First-principles data

Q: What does r2SCAN+rVV10 give for chalcopyrite lithium aluminum telluride (T/K = 300)?
A: The median mean free path (MFP) of heat-conducting phonons is 79 nm, the median group velocity vg of the heat carriers is 1.6 km/s and the median relaxation time of heat-carrying phonons is 46 ps.

Q: What does r2SCAN+U give for Ba2Cu2NiF12 (P-1) (T/K = 300)?
A: The median mean free path (MFP) of heat-conducting phonons is 16 nm, the median group velocity vg of the heat carriers is 2.2 km/s and the median relaxation time of heat-carrying phonons is 6.2 ps.

Q: What does DFT-r2SCAN give for InIrO4 (P2/c) (T/K = 300)?
A: The median mean free path (MFP) of heat-conducting phonons is 57 nm, the median group velocity vg of the heat carriers is 2.8 km/s and the median relaxation time of heat-carrying phonons is 18 ps.

Q: What does DFT-r2SCAN give for CuGeO3 (P21/c) (at 300 K)?
A: The median mean free path (MFP) of heat-conducting phonons is 49 nm, the median group velocity vg of the heat carriers is 3.1 km/s and the median relaxation time of heat-carrying phonons is 14 ps.

Q: What does r2SCAN+U give for MnPdTeO6 (P-31c) (T/K = 300)?
A: The median mean free path (MFP) of heat-conducting phonons is 48 nm, the median group velocity vg of the heat carriers is 3.1 km/s and the median relaxation time of heat-carrying phonons is 15 ps.

Task: estimate the DFT-r2SCAN result for indium nitride (F-43m) (T/K = 300).
Answer: median mean free path (MFP) of heat-conducting phonons 240 nm, median group velocity vg of the heat carriers 3.1 km/s and median relaxation time of heat-carrying phonons 61 ps

Task: estimate the r2SCAN+rVV10 result for Sn3As4 (P-43m) (T/K = 600).
Answer: median mean free path (MFP) of heat-conducting phonons 29 nm, median group velocity vg of the heat carriers 1.7 km/s and median relaxation time of heat-carrying phonons 18 ps

Task: estimate the DFT-r2SCAN result for AmAsO4 (I41/a) (at 600 K).
Answer: median mean free path (MFP) of heat-conducting phonons 25 nm, median group velocity vg of the heat carriers 2.5 km/s and median relaxation time of heat-carrying phonons 9.3 ps

Task: estimate the r2SCAN+rVV10 result for tritin tetroxide (P21/c) (T/K = 300).
Answer: median mean free path (MFP) of heat-conducting phonons 85 nm, median group velocity vg of the heat carriers 2.2 km/s and median relaxation time of heat-carrying phonons 32 ps

Task: estimate the r2SCAN+rVV10 result for KCeSe4 (P4/nbm) (T/K = 300).
Answer: median mean free path (MFP) of heat-conducting phonons 17 nm, median group velocity vg of the heat carriers 2.0 km/s and median relaxation time of heat-carrying phonons 8.0 ps

Q: What does r2SCAN+U give for Fe2O2(TeO3) (P21/c) (T/K = 600)?
A: The median mean free path (MFP) of heat-conducting phonons is 26 nm, the median group velocity vg of the heat carriers is 2.8 km/s and the median relaxation time of heat-carrying phonons is 7.6 ps.

Task: estimate the DFT-r2SCAN result for Ga2Ti7O6 (C2/m) (at 600 K).
Answer: median mean free path (MFP) of heat-conducting phonons 18 nm, median group velocity vg of the heat carriers 3.5 km/s and median relaxation time of heat-carrying phonons 5.0 ps